Calculated properties

According to TASK, MgCd2Te3 (C2) (+1.5% shear strain between [100] and [010]) has a directional harmonic mean hole mass ⟨1/mh*⟩⁻¹ of 0.427 m_0.

According to r2SCAN with spin–orbit coupling, rhombohedral CuSbS3 (R-3) (remark: The undoped crystal's own electrons and holes change the coefficient by 10 μV/K or more up to 10¹⁸ per cm³ at 300 K, up to 10¹⁹ at 600 K and up to 10²⁰ at 900 K, and the second set's often at heavier doping and lower temperature too. Those values, of which some even have their sign reversed, hang on the gap, and on giving electrons and holes the same relaxation time. r2SCAN usually makes a gap too narrow. HSE06 gives these bands a gap of 0.86 eV) has a relaxation-time-normalized electrical conductivity of the undoped crystal at 300 K of 0.0096 ×10¹⁸ per Ω m s, a relaxation-time-normalized electrical conductivity of the undoped crystal at 600 K of 0.41 ×10¹⁸ per Ω m s and a relaxation-time-normalized electrical conductivity of the undoped crystal at 900 K of 1.9 ×10¹⁸ per Ω m s.

At the SOGGA level, trigonal Y2C (P-3m1) shows a density of states N(E) averaged over approximately EF ± 0.2 eV of 0.968 states/eV per atom, an average vF of 2.422 10⁵ m/s and an energy difference ΔE with respect to the R-3m phase of 22.31 meV atom⁻¹.

According to r²SCAN, BaPd5Sn3 (Cmcm) has a product of resistivity and electron mean free path along the least favourable axis of 30.9 ×10⁻¹⁶ Ω m².

According to r2SCAN+rVV10, amorphous Sb29Ge10Se61 (remark: a learned potential made the glass) has a specific heat capacity in the harmonic approximation at 100 K of 0.203 kJ/(kg K), a specific heat capacity in the harmonic approximation at 150 K of 0.236 kJ/(kg K), a specific heat capacity in the harmonic approximation at 200 K of 0.251 kJ/(kg K), a specific heat capacity in the harmonic approximation at 250 K of 0.259 kJ/(kg K), a specific heat capacity in the harmonic approximation at 300 K of 0.264 kJ/(kg K) and a specific heat capacity in the harmonic approximation at 400 K of 0.268 kJ/(kg K).

At the r2SCAN+U level, a rhombohedral Sc3MoO6(10-11) slab (R-3) (terminated by half a plane of Mo, with O beneath) shows a lowest empty surface level below the bottom of the conduction band of 0.70 eV and a tensile surface stress τ averaged over in-plane directions of -0.3 N/m.

At the HSE06 with spin–orbit coupling level, n-type conduction in rhombohedral ordered GeTe0.875Se0.125 (R3m) shows a (PF/τ)_max (300 K) of 16 ×10¹⁰ W/(m K² s), a (PF/τ)_max (600 K) of 63 ×10¹⁰ W/(m K² s) and a (PF/τ)_max (900 K) of 120 ×10¹⁰ W/(m K² s).

At the r²SCAN level, monoclinic Pt8InAl2 (C2/m) shows an interband contribution to ε2 at 0.5 eV of 83, an interband contribution to ε2 at 0.75 eV of 52, an interband contribution to ε2 at 1 eV of 45, an interband contribution to ε2 at 1.25 eV of 38, an interband contribution to ε2 at 1.5 eV of 32 and an interband contribution to ε2 at 2 eV of 22.

At the GAM level, orthorhombic TlHBr (Immm) shows a lowest ω_opt(Γ) (< 0 if imaginary) of 21.28 cm^-1, a ⟨ε∞⟩ of 3.535 and a mean long-wavelength refractive index of 1.880.

According to r2SCAN+U, monoclinic KLiPuCl5 (C2/c) has an E_f of -2.3 eV/atom.

According to r²SCAN, monoclinic YPt2Sn (P21/m) has a CIE L* of 79, an a* of 0.00, a b* (CIELAB color) of 4 and a CIE 1976 a,b chroma of 4.

At the r2SCAN+rVV10 with HSE06 band edges level, Li_{i} in rhombohedral HfS2 (R-3m) (Δμ at the growth limit of lowest defect ΔHf) shows a formation energy at the VBM for charge state +1 of -1.77 eV and a formation energy at the VBM for charge state 0 of -0.01 eV.

According to r²SCAN, monoclinic Sr4Si2O7F2 (P21/c) has a bulk modulus of 79 GPa.

According to DD-RSH-CAM, Al_{Zn} in monoclinic AgZnInSe3 (Cm) has a charge-state transition level (+1/0) referenced to the VBM of 1.33 eV and a charge-state transition level (+1/0) under the CBM of 0.01 eV.

At the r²SCAN level, the 99Ru Mössbauer spectrum of La6RuIrPt2 (R3) shows a Ru isomer shift relative to Ru metal of 0.29 mm/s, an e²qQ for Ru of -0.09 mm/s, an electric field gradient Vzz at Ru of -1.13 ×10²¹ V/m² and an EFG asymmetry parameter η at the Ru site of 0.00.

At the HSE06 level, orthorhombic Bi2CuMnS5 (Cmc21) shows a calculated E_gap of 0.1 eV.

At the PBEsol level, a tetragonal Ag3Cu7(110) slab (P4/mmm) (6.0 Å thick film) (remark: doubtful) shows a density of states N(E) averaged over approximately EF ± 0.2 eV of 0.436 states/eV per atom.

According to r²SCAN, orthorhombic La5Cu6O4S7 (Imma) has a lanthanum 5d occupation number per atom of 1.3, an EF-referenced center of mass of the occupied La 5d partial DOS of -3.78 eV, a lanthanum 4f occupation number per atom of 0.2, an EF-referenced center of mass of the occupied La 4f partial DOS of -2.74 eV, a copper 3d occupation number per atom of 9.7 and an EF-referenced center of mass of the occupied Cu 3d partial DOS of -2.13 eV.

At the r2SCAN+rVV10 level, TaN(11-20) [P-62m] on InGaSb2(001) [P-4m2] [zincblende (100)] shows a shortest interfacial contact distance of 1.95 angstrom.

According to PBEsol+SOC, monoclinic Fr2TlInI3Br (Pm) (remark: doubtful: it includes the strain energy of another functional's geometry) has a mixing enthalpy with respect to Pm Fr2Tl2I3Br and Pm Fr2In2I3Br of -0.039 meV atom⁻¹.

According to r²SCAN, rhombohedral ordered MgSe0.5Te0.5 (R-3m) (under 1 GPa pressure) has a relative volume change of -1.661 %.

According to TM, Na2CdO2 (I4/mmm) has an effective mass of electrons of 0.45 m_0.

At the PBEsol level, rhombohedral RaCrF6 (R-3m) (keeping the RaMoF6 lattice) shows a density of states N(E) averaged over approximately EF ± 0.2 eV of 0.947 states/eV per atom, a spin polarization P close to the Fermi level of 100 % and a max. atomic spin moment ms of 1.906 μ_B.

At the r2SCAN with spin–orbit coupling level, holes in K3ScV2O8 (P-3m1) shows a (PF/τ)_max (300 K) of 26 ×10¹⁰ W/(m K² s), a (PF/τ)_max (600 K) of 34 ×10¹⁰ W/(m K² s) and a (PF/τ)_max (900 K) of 36 ×10¹⁰ W/(m K² s).